We ran PBE on monoclinic Na2InCrO4 in #12 (remark: another spin order may be lower) and found that its total spin moment per formula unit is 3.00 μB.

When Sc17SnSe18S18 in P1 is calculated with r2SCAN, the magnetic moment per formula unit is 0.00 μB.

We ran r2SCAN on tetragonal PdCu6Zn in #123 and found that its net magnetic moment is 0.00 μB per formula unit.

When tetragonal LaMn2P2 in #139 is calculated with r2SCAN, the net magnetic moment is 0.00 μB/formula unit.

When Cu2WTe4 in I-42m is calculated with r2SCAN, the total spin moment per formula unit is 0.00 μB.

We ran r2SCAN on trigonal Mg3InN3 in #162 and found that its total magnetic moment per formula unit is 0.00 μB.

We ran PBEsol on MnFe2Ni9 in P4/mmm and found that its total spin moment per formula unit is 14.42 μB.

We ran mTASK on tetragonal SmSF in #129 (remark: other calculations of this phase find no net moment) and found that its magnetic moment is 5.00 μB per formula unit.